- RbAmO3 (space group Pm-3m): r²SCAN formation enthalpy -2.40 eV atom⁻¹